First-principles data

rhombohedral bismuth telluride, antisite Te on the Bi sublattice (TeBi) by DFT-HSE06 → transition level above valence band (+1/-1) 0.54 eV, transition level below conduction band (+1/-1) 0.32 eV
TlBiCoF₆ (P3) by r2SCAN+U → net magnetic moment 0.3 μB/atom
KSrYWO₆ (F4̄3m) by DFT-r2SCAN → mean Bader basin volume (K) 17.0 Å³, mean Bader basin volume (Sr) 17.9 Å³, mean Bader basin volume (Y) 11.8 Å³, mean Bader basin volume (W) 8.4 Å³, mean Bader basin volume (O) 14.4 Å³
ZnMoTeO₆ (P2₁2₁2), N replacing O (NO), Wyckoff position 4c at (0.24, 0.18, 0.21) by r2SCAN+rVV10 with HSE06 band edges (remark: further charges may be stable) → transition level above valence band (+3/+1) 1.12 eV, transition level below conduction band (+3/+1) 3.01 eV, transition level above valence band (+1/0) 1.26 eV, transition level below conduction band (+1/0) 2.87 eV, transition level above valence band (0/-1) 1.33 eV, transition level below conduction band (0/-1) 2.80 eV
BaCu₂Ge (Pmmn) by DFT-r2SCAN → interband ε2 (0.5 eV) 13, interband ε2 (0.75 eV) 23, interband ε2 (1 eV) 21, interband ε2 (1.25 eV) 20, interband ε2 (1.5 eV) 17, interband ε2 (2 eV) 17
Ag₃PS₄ (silver thiophosphate) (Pmn2₁) by TASK → calculated excess of the least direct gap over the band gap in TASK 0.00 eV
MnPaBr₆ (R3̄) by r2SCAN+U+rVV10 → sizes of spin moments (with spin-orbit coupling, Mn) 4.55 μB, sizes of spin moments (with spin-orbit coupling, Pa) 0.94 μB, net spin moment (with spin-orbit coupling) 5.93 μB per formula unit
Cd2P3Cl (C2/c), holes by HSE06+SOC → Seebeck coefficient at 900 K (doping 1e+18 per cm³) 653 μV/K, Seebeck coefficient at 900 K (doping 1e+19 per cm³) 455 μV/K, Seebeck coefficient at 900 K (doping 1e+20 per cm³) 265 μV/K, Seebeck coefficient at 900 K (doping 1e+21 per cm³) 109 μV/K
ScGaN₂ (R3̄m), 7.5 GPa by DFT-PBEsol → volume 10 Å³/atom
orthorhombic PbZrO₃ (001)/tetragonal Cu₂HgSiTe₄ (001) interface by r2SCAN+rVV10 with HSE06 band edges → valence offset (film less substrate) -1.16 eV, conduction offset (film less substrate) 1.68 eV
Sr₅Ir₁₆O₃₂ (Cm) by DFT-r2SCAN → shear modulus 39 GPa, Young's modulus 100 GPa
BiGaF₆ (R3̄) by HSE06+BSE → binding energy of the lowest direct exciton 1.177 eV, energy of the lowest bright exciton 5.478 eV, refractive index at 589 nm with excitons 1.761
ScFe₄As₁₂ (Im3̄) by DFT-r2SCAN → volume 17 Å³/atom
Ba₄Ti₃O₁₀ (I4/mmm) by DFT-r2SCAN → bulk modulus 139 GPa
Rb₃AuSn₄ (Pmmn) by Boltzmann equation in r2SCAN+rVV10 → share of the lattice thermal conductivity that is tunnelling between modes at 300 K by the Boltzmann equation in r2SCAN 12.74 %, ratio of the best direction's lattice thermal conductivity to the worst's at 300 K by the Boltzmann equation in r2SCAN 2.54, lattice thermal conductivity in its worst direction at 300 K by the Boltzmann equation in r2SCAN 0.34 W/(m K), mean width of the phonons, as a share of their frequency, in r2SCAN with dispersion forces at 300 K 4.9 %, mean lattice thermal conductivity at 300 K by the Boltzmann equation in r2SCAN 0.53 W/(m K)
P4bm Ba2TiSi2O8(100) on P-6m2 GaSe(0001) by r2SCAN+rVV10 → work of separation 0.26 J/m², shortest distance across 2.98 Å, interface dipole -0.38 eV
PdS₂O₇ (palladium(II) disulfate) (P6₃/m) by vdW-DF-cx → volume 20 Å³/atom
BaSb (P6̄m2) by r2SCAN+rVV10 → bulk modulus 30 GPa
Ga₄GeS₇ (Pc) by DFT-r2SCAN → electronic permittivity 5.47, ionic permittivity 5.73, refractive index 2.34, birefringence 0.151, reflectance below the gap 0.161, electronic polarisability 39.6 Å³ per formula unit
NaBa₃SbS₆ (R3̄c) by r2SCAN+rVV10 → quadrupole coupling size (Ba) 44.5 MHz, highest NQR line (Ba) 22.3 MHz, field gradient Vzz (Sb) -0.34 ×10²¹ V/m², field gradient's asymmetry (Sb) 0.00, quadrupole coupling size (Sb) 4.43 MHz, highest NQR line (Sb) 1.33 MHz
BaAgAl₂ (R3̄m) by DFT-PBEsol → volume 26 Å³/atom
Al₂PAs (R3m), under biaxial strain of +1.5% in the (0001) plane by SCAN → energy relative to the unstrained cell 5.515 meV/atom, mean in-plane stress, positive in tension 2.695 GPa
Nb₈TeSe₃ (I4mm) by r2SCAN+D3(BJ) → calculated band gap 0.0 eV
In₂AsSe (R3̄m) by DFT-r2SCAN → mean Bader basin volume (In) 19.7 Å³, mean Bader basin volume (As) 26.5 Å³, mean Bader basin volume (Se) 29.1 Å³
MgNbFe₄ (F4̄3m) by DFT-r2SCAN → formation energy 0.0 eV/atom
amorphous HfAlSiOx (Hf:Al:Si = 55:33:12) by r2SCAN+rVV10 (remark: a learned potential made the glass) → density 6.790 g/cm³, Young's modulus 132.766 GPa, mean coordination of the cations 5.413, mean bond length 1.976 Å, formation energy -3.451 eV/atom
YNi₂Al₂ (I4/mmm) by DFT-r2SCAN → states at the Fermi level 0.65 per eV per atom
GaAl2As3 (Cc), holes by HSE06+SOC → highest power factor over relaxation time (300 K) 8.8 ×10¹⁰ W/(m K² s), highest power factor over relaxation time (600 K) 33 ×10¹⁰ W/(m K² s), highest power factor over relaxation time (900 K) 63 ×10¹⁰ W/(m K² s)
Rb₂AgSrCl₅ (Cmc2₁) by r2SCAN+SOC → r2SCAN gap with the coupling 3.57 eV
La3Cu6Ga5 (Immm) by DFT-r2SCAN → mean Bader basin volume (La) 21.3 Å³, mean Bader basin volume (Cu) 16.0 Å³, mean Bader basin volume (Ga) 18.7 Å³
CsRbMgSn (Amm2) by r2SCAN shifted to the HSE06 gap → refractive index at 589 nm (along a) 3.89, refractive index at 589 nm (along b) 2.32, refractive index at 589 nm (along c) 3.51
Ag₂MnSiS₄ (I4̄2m) by DFT-r2SCAN → electrons per atom (filled shells, Ag 4d) 9.8, band centre from the valence band top (filled shells, Ag 4d) -3.10 eV, electrons per atom (filled shells, Mn 3d) 5.3, band centre from the valence band top (filled shells, Mn 3d) -2.81 eV, electrons per atom (filled shells, Si 3p) 2.2, electrons per atom (filled shells, S 3p) 4.9